Calculated properties

[DFT (r2SCAN)] Fe₂Ni₈B (Immm): energy of formation = -0.05 eV/atom
[r²SCAN+rVV10] YScHfSe₅ (C2/m): energy of formation = -1.83 eV/atom
[r²SCAN+D3(BJ)] TaW₃N₄ (Cmm2) (remark: doubtful: it includes the strain energy of another functional's geometry): energy of formation = -0.52 eV/atom
[MACE-MPA-0 (machine-learned potential)] PtHg₇ (Fm-3m): energy of formation = 0.17 eV/atom
[DFT (r2SCAN)] ZrMo₂Se₄Te₂ (Cm) (remark: doubtful: it includes the strain energy of another functional's geometry): energy of formation = -0.73 eV/atom
[DFT (r2SCAN)] BaPdPuO₆ (P-31c): energy of formation = -2.09 eV/atom
[r²SCAN+rVV10] K2Ac2NpS6 (C2/m): energy of formation = -2.06 eV/atom
[DFT (PBEsol)] zirconium disilicide (ZrSi₂) (P6₂22): energy of formation = -0.64 eV/atom; vs experimental value: ZrSi2 (orthorhombic, Cmcm): formation enthalpy -159.4 kJ/mol (298 K)
[hybrid DFT (HSE06)] RuV2O5 (P-1): energy of formation = -2.14 eV/atom
[DFT (r2SCAN)] CsCr3V2Se8 (C2/m): energy of formation = -1.02 eV/atom
[SevenNet-0 (machine-learned potential)] Sc₂Rh₄Ni₂BC (P4/mmm), superlattice, 1/1 stacking: energy of formation = -0.59 eV/atom
[DFT (r2SCAN)] Cd4BeO5 (P-421m): energy of formation = -1.56 eV/atom
[r²SCANh] Cu16Mo7O28(SeO4) (I222): energy of formation = -1.26 eV/atom
[r²SCAN+rVV10] TbPo (Fm-3m): energy of formation = -1.17 eV/atom
[DFT (r2SCAN)] Nb₃Mo₅ (Im-3m): energy of formation = -0.11 eV/atom
[PET-MAD-S 1.6 (machine-learned potential)] CuTaAl₆ (P4/mmm): energy of formation = -0.15 eV/atom
[r²SCAN+rVV10] La₃SnTe₂ (C2/c): energy of formation = -1.60 eV/atom
[r²SCAN+rVV10] Pa₂Se₂S (R-3m): energy of formation = -1.66 eV/atom
[PET-OMAD-S (machine-learned potential)] AlMoPt6 (P4/mmm): energy of formation = -0.47 eV/atom
[MS2] BaRu2Sb2 (I4/mmm) (remark: doubtful: it includes the strain energy of another functional's geometry): energy of formation = -0.46 eV/atom
[DFT-LDA] PdAuCu₄Al₆ (I4/mmm) (remark: doubtful: it includes the strain energy of another functional's geometry): energy of formation = -0.32 eV/atom
[DFT (r2SCAN)] Nb₂B (I4/mcm): energy of formation = -0.50 eV/atom
[DFT (r2SCAN)] BaZr₂O₅ (C2/m): energy of formation = -3.56 eV/atom
[SevenNet-l3i5 (machine-learned potential)] Ru₂CuAl₃ (Cmmm): energy of formation = -0.64 eV/atom